Bi3FeMo2O12 [C2/c] by B3LYP -> local spin moment on Fe 3.82 μ_B
Al4Pt3La2Si2 (010) surface [Cmmm, #65], outermost layer La, subsurface Si by r2SCAN -> electron work function 2.18 eV
AuPd8 [I4/mmm, #139] by r2SCAN -> on-site magnetic moment m_Au 0.06 μ_B
AlGaZnHf [Pmmm, #47] by r2SCAN -> average atomic basin volume of hafnium from Bader analysis 15.3 Å3, average atomic basin volume of zinc from Bader analysis 16.3 Å3, average atomic basin volume of gallium from Bader analysis 18.8 Å3, average atomic basin volume of aluminum from Bader analysis 14.3 Å3
ZrZn2O4 [C2/m, #12] by HSE06 -> theoretical band-gap energy 4.70 eV
ordered Ge0.4375Si0.5625 [P1, #1] by r2SCAN shifted to the HSE06 gap -> refractive index in the long-wavelength limit 3.50, high-frequency dielectric constant 12.2, refractive index at a wavelength of 589 nm 4.10, birefringence in the long-wavelength limit 0.005, birefringence (λ = 589 nm) 0.029, direct absorption edge (α = 1 μm⁻¹) 2.34 eV
rutile-type cobaltous fluoride by r2SCAN+D3 (remark: D3 may have made this false) -> theoretical smallest valence-to-conduction band separation at the same k-point 1.79 eV
Hf6C5 [R-3m], neutral Hf interstitial, 33-atom cell, C-rich by HSE06 (remark: doubtful: it includes the strain energy of another functional's geometry) -> formation energy E_f 5.22 eV
LiNbO3-type LiOsO3 [R3c], at 600 K by r2SCAN -> κ_L along a in a single 100 nm grain 5.3 W m-1 K-1, κ_L along b in a single 100 nm grain 5.3 W m-1 K-1, lattice contribution to the thermal conductivity along c within one grain of size 100 nm 7.0 W m-1 K-1
Fm-3m Au(110) on Ama2 Sr2GeSe4(100), fit 4 by r2SCAN+rVV10 (remark: this method failed a lab check: work of separation) -> work of separation 0.829 J/m²
perovskite OsCaO3 by r2SCAN (remark: the magnetic order is undecided) -> maximum local magnetic moment 0.94 μ_B, saturation magnetisation μ_0M_s 0.00 T, absolute spin polarisation at the Fermi level 0.00 %, E(lowest non-FM order) − E(FM) -3 meV per magnetic atom
Pb3MgHg2Te6 [Cmmm] by r2SCAN -> cell volume per atom 31.5 Å³/atom
In2Se3-oct/indium monoselenide heterobilayer by r2SCAN+rVV10 -> binding energy per unit area 12.03 meV Å⁻², d_int 3.524 Å, interface dipole 0.123 eV
CuCo5MoTa [P4/mmm, #123] by PBEsol -> bulk modulus B_0 266 GPa
ZrBa3S5 [I4/mcm, #140] by r2SCAN+rVV10 (remark: has imaginary modes; without LO-TO splitting) -> highest optical phonon frequency at Γ 417 cm⁻¹
HgZn2CdTe4 [I-4, #82] by PBEsol -> effective mass of electrons 0.04 m_0